DFT results

With r2SCAN, we obtain for Cu2ZnSiSe4 (space group Pmn21) an energy difference ΔE (non-polar reference minus polar structure) of 256 meV atom⁻¹.